First-principles data

r2SCAN with HSE06 band edges run on orthorhombic La₂(SeO₃)₃ (Pnma), C at the O position, 8d: 0.06, 0.66, 0.76 (remark: further charges may be stable) finished: (4+/2+) transition level above the valence band = 1.26 eV, (4+/2+) transition level below the conduction band = 3.80 eV, (2+/1+) double donor level above the valence band = 1.54 eV, (2+/1+) double donor level below the conduction band = 3.52 eV, (1+/0) donor level above the valence band = 2.20 eV, (1+/0) donor level below the conduction band = 2.85 eV
r2SCAN with HSE06 band edges run on Sr2PO3N (Pnma), Li on Sr's site, site 4c at 0.16 0.25 0.58 (remark: further charges may be stable) finished: (0/1-) acceptor level above the valence band = 1.27 eV, (0/1-) acceptor level below the conduction band = 3.98 eV
HSE06 run on orthorhombic ZnSnP₁₄ (Pnma), Ge at the P position, 8d: 0.02, 0.58, 0.85 finished: (1+/0) donor level above the valence band = 0.18 eV, (1+/0) donor level below the conduction band = 1.71 eV, (0/1-) acceptor level above the valence band = 0.51 eV, (0/1-) acceptor level below the conduction band = 1.37 eV
HSE06 run on anti-Ruddlesden-Popper Ca4Sb2O (I4/mmm), O on Sb's site finished: (1+/0) donor level above the valence band = 1.46 eV, (1+/0) donor level below the conduction band = 0.08 eV, (0/1-) acceptor level above the valence band = 1.49 eV, (0/1-) acceptor level below the conduction band = 0.05 eV
r2SCAN with HSE06 band edges run on MgSeO4 (Cmcm), C on O's site, site 8g at 0.25 0.47 0.25 finished: (2+/1+) double donor level above the valence band = 1.98 eV, (2+/1+) double donor level below the conduction band = 3.36 eV, (1+/0) donor level above the valence band = 4.96 eV, (1+/0) donor level below the conduction band = 0.38 eV
r2SCAN with HSE06 band edges run on hexagonal SiC (P6₃mc), H interstitial finished: (1+/1-) transition level above the valence band = 1.86 eV, (1+/1-) transition level below the conduction band = 1.01 eV
PBE0 run on AlN, Mg at the Al position neighboring the H interstitial finished: (1+/0) donor level above the valence band = 0.48 eV, (0/2-) transition level above the valence band = 4.39 eV
HSE06 run on monoclinic Ho₂Si₄CN₆ (P2₁/c), Al at the Si position, crystallographic site 4e, x/a = 0.18, y/b = 0.23, z/c = 0.66 (remark: further charges may be stable; 4f levels left out) finished: (0/1-) acceptor level above the valence band = 0.37 eV, (0/1-) acceptor level below the conduction band = 4.05 eV
r2SCAN with HSE06 band edges run on monoclinic LuBiO₃ (C2/c), O vacancy, crystallographic site 8f, atomic coordinates (0.15, 0.04, 0.83) (remark: further charges may be stable) finished: (2+/0) transition level above the valence band = 2.92 eV, (2+/0) transition level below the conduction band = 1.18 eV, (0/2-) transition level above the valence band = 3.30 eV, (0/2-) transition level below the conduction band = 0.80 eV
HSE06 run on tetragonal Ag₂BeSnS₄ (I-4), antisite Ag on the Sn sublattice finished: (2-/3-) triple acceptor level above the valence band = 1.94 eV, (2-/3-) triple acceptor level below the conduction band = 0.13 eV
HSE06 run on alpha-SnSe, H interstitial finished: (1+/1-) transition level above the valence band = 0.84 eV, (1+/1-) transition level below the conduction band = 0.20 eV
r2SCAN with HSE06 band edges run on rhombohedral ScInO₃ (R-3), Sc vacancy (remark: further charges may be stable) finished: (3+/2+) triple donor level above the valence band = 0.64 eV, (3+/2+) triple donor level below the conduction band = 4.23 eV, (2+/1+) double donor level above the valence band = 1.19 eV, (2+/1+) double donor level below the conduction band = 3.68 eV, (2-/3-) triple acceptor level above the valence band = 1.98 eV, (2-/3-) triple acceptor level below the conduction band = 2.90 eV